1. Hf5ZnSn3 (P63/mcm): r2SCAN meta-GGA mean Bader charge (Hf) 1.13 e, mean Bader charge (Zn) -1.13 e, mean Bader charge (Sn) -1.51 e
2. IrSn4 (I41/acd): r2SCAN meta-GGA mean Bader charge (Ir) -1.32 e, mean Bader charge (Sn) 0.33 e